First-principles data

hexagonal Co$_{5}$Ru (space group P-62m)
functional: optB88-vdW
remark: another spin order may be lower
net moment: 5.41 μB/formula unit